{"formula": "Ca4LaSe5", "sg": "I4/mmm", "xc": "r2SCAN+rVV10", "ε2 at 3 eV excluding the intraband (Drude) term": 0.25, "ε2 at 5 eV excluding the intraband (Drude) term": 6.7}
{"formula": "Nb2FeSi2", "sg": "Immm, no. 71", "xc": "DFT-r2SCAN", "ε2 at 0.5 eV excluding the intraband (Drude) term": 54, "ε2 at 0.75 eV excluding the intraband (Drude) term": 43, "ε2 at 1 eV excluding the intraband (Drude) term": 37, "ε2 at 1.25 eV excluding the intraband (Drude) term": 31, "ε2 at 1.5 eV excluding the intraband (Drude) term": 24, "ε2 at 2 eV excluding the intraband (Drude) term": 20}
{"formula": "DyGa3", "sg": "Pm-3m, no. 221", "xc": "DFT-r2SCAN", "ε2 at 0.5 eV excluding the intraband (Drude) term": 57, "ε2 at 0.75 eV excluding the intraband (Drude) term": 23, "ε2 at 1 eV excluding the intraband (Drude) term": 16, "ε2 at 1.25 eV excluding the intraband (Drude) term": 28, "ε2 at 1.5 eV excluding the intraband (Drude) term": 43, "ε2 at 2 eV excluding the intraband (Drude) term": 34}
{"formula": "V6Mo", "sg": "R-3, no. 148", "xc": "DFT-r2SCAN", "ε2 at 3 eV excluding the intraband (Drude) term": 22, "ε2 at 5 eV excluding the intraband (Drude) term": 9.6}
{"formula": "Ti4PdN2", "sg": "Cmcm, no. 63", "xc": "DFT-r2SCAN", "ε2 at 3 eV excluding the intraband (Drude) term": 12, "ε2 at 5 eV excluding the intraband (Drude) term": 9.1}
{"formula": "Sc3ZnC", "sg": "Pm-3m, no. 221", "xc": "DFT-r2SCAN", "ε2 at 3 eV excluding the intraband (Drude) term": 11, "ε2 at 5 eV excluding the intraband (Drude) term": 13}
{"formula": "ZrNiSn", "sg": "P63mc", "xc": "DFT-r2SCAN", "ε2 at 3 eV excluding the intraband (Drude) term": 17, "ε2 at 5 eV excluding the intraband (Drude) term": 13}
{"formula": "FeRuRh2", "sg": "I4/mmm, no. 139", "xc": "DFT-r2SCAN", "ε2 at 0.5 eV excluding the intraband (Drude) term": 139, "ε2 at 0.75 eV excluding the intraband (Drude) term": 102, "ε2 at 1 eV excluding the intraband (Drude) term": 90, "ε2 at 1.25 eV excluding the intraband (Drude) term": 82, "ε2 at 1.5 eV excluding the intraband (Drude) term": 72, "ε2 at 2 eV excluding the intraband (Drude) term": 48}
{"formula": "Hf2MoPd", "sg": "P4/mmm, no. 123", "xc": "DFT-r2SCAN", "ε2 at 0.5 eV excluding the intraband (Drude) term": 58, "ε2 at 0.75 eV excluding the intraband (Drude) term": 48, "ε2 at 1 eV excluding the intraband (Drude) term": 37, "ε2 at 1.25 eV excluding the intraband (Drude) term": 28, "ε2 at 1.5 eV excluding the intraband (Drude) term": 22, "ε2 at 2 eV excluding the intraband (Drude) term": 22}
{"formula": "BaMg3", "sg": "Cmcm, no. 63", "xc": "DFT-r2SCAN", "ε2 at 0.5 eV excluding the intraband (Drude) term": 74, "ε2 at 0.75 eV excluding the intraband (Drude) term": 56, "ε2 at 1 eV excluding the intraband (Drude) term": 33, "ε2 at 1.25 eV excluding the intraband (Drude) term": 34, "ε2 at 1.5 eV excluding the intraband (Drude) term": 28, "ε2 at 2 eV excluding the intraband (Drude) term": 16}
{"formula": "YSc3", "sg": "Imm2, no. 44", "xc": "DFT-r2SCAN", "ε2 at 3 eV excluding the intraband (Drude) term": 9.0, "ε2 at 5 eV excluding the intraband (Drude) term": 3.7}
{"formula": "CaAu2Ga2", "sg": "P4/nmm, no. 129", "xc": "DFT-r2SCAN", "ε2 at 3 eV excluding the intraband (Drude) term": 5.1, "ε2 at 5 eV excluding the intraband (Drude) term": 5.7}